| crystal | symmetry | system | theory | remark | result |
|---|---|---|---|---|---|
| 4H-SiC | P63mc | B on Si's site next to Ge on Si's site | HSE06 | shallow levels aren't counted | highest stable charge state 0 e; minimum stable charge -1 e |
| ordered Hf₀.₅Zr₀.₅O₂ | Pc, #7 | Y_Zr–Y_Zr complex, an ordered alloy | HSE06 | the host may rearrange around Y_Zr–Y_Zr(+1); shallow levels aren't counted | highest stable charge state 1 e |
| beta-Ga₂O₃ | - | S_O–Hᵢ complex | HSE06 | S_O–H_i(+5) may not be converged; the host may rearrange around S_O–H_i(+5); shallow levels aren't counted | highest stable charge state 5 e |
| cubic diamond (C) | - | point defect Cᵢ | HSE06 | shallow levels aren't counted | highest stable charge state 1 e; minimum stable charge -2 e |
| m-HfO₂ | - | In_Hf–S_O complex | HSE06 | In_Hf–S_O(+7) may not be converged; a level of In_Hf–S_O may be missing; shallow levels aren't counted | highest stable charge state 7 e |
| wurtzite GaN | P63mc | P on N's site next to P on N's site | HSE06 | shallow levels aren't counted | highest stable charge state 2 e; minimum stable charge 0 e |
| monoclinic ZrO₂ | - | Al_Zr–Si_Zr complex | HSE06 | the host may rearrange around Al_Zr–Si_Zr(+2); shallow levels aren't counted | highest stable charge state 2 e |